Calculated properties

PuNi5 (P6/mmm) by r2SCAN meta-GGA => magnitude of the Pu spin magnetic moment with spin-orbit coupling 4.39 Bohr magnetons, magnitude of the Ni spin magnetic moment with spin-orbit coupling 0.51 Bohr magnetons, total spin mag. moment incl. SO coupling 2.73 μB per formula unit
C18H24N2O10S2 (P-1) by r²SCAN+rVV10 => a-axis electron effective mass 1.6 m_e, effective electron mass along a direction 9° from [010] 21 m_e
InCrO3 (indium chromium oxide) (R-3) by r²SCAN+U => F_vib including zero-point energy at 50 K 70 meV per atom, F_vib including zero-point energy at 100 K 68 meV per atom, F_vib including zero-point energy at 200 K 61 meV per atom, F_vib including zero-point energy at 298 K 47 meV per atom, F_vib including zero-point energy at 600 K -31 meV per atom, F_vib including zero-point energy at 1000 K -191 meV per atom
Pd8In2Po (P4/mmm) by the Boltzmann equation for a metal (r²SCAN, scaled by Ziman's formula, with PBEsol's spin-orbit correction) => Ziman resistivity ρe-ph at T = 77 K (r²SCAN plus SOC correction, if any) 5.34 μΩ-cm
Sr3AlAs3 (strontium aluminum arsenide) (Cmce) by r²SCAN+SOC (remark: The undoped crystal's own electrons and holes change the coefficient by 10 μV/K or more up to 10¹⁸ per cm³ at 900 K, and the second set's often at heavier doping and lower temperature too. Those values hang on the gap, and on giving electrons and holes the same relaxation time. r2SCAN usually makes a gap too narrow. HSE06 gives these bands a gap of 1.52 eV) => intrinsic Seebeck coefficient at 600 K with DOS scattering -893 μV/K, intrinsic Seebeck coefficient at 900 K with DOS scattering -648 μV/K
Mn-Rh-Pt-Al compound MnRhPtAl (I-4m2) by r2SCAN meta-GGA => total magnetic moment per atom 0.00 μ_B/atom
ordered Zr3In0.75Ga0.25 (P4/mmm) by HSE06 hybrid DFT => density of states within about 0.4 eV of the Fermi energy 0.703 states/eV per atom
2H-molybdenum disulfide, (F_S–W_Mo) defect complex by HSE06 hybrid DFT => (0/+1) level relative to the valence band maximum 0.52 eV, (0/+1) level's depth below the conduction band minimum 0.91 eV, (−1/0) level relative to the valence band maximum 1.38 eV, (−1/0) level's depth below the conduction band minimum 0.05 eV